{"formula": "BaSi2O5", "sg": "Pnma", "xc": "DFT-r2SCAN", "STH binding energy [eV]": 1.08, "hole polaron level depth (ε_pol − E_VBM) [eV]": 2.57}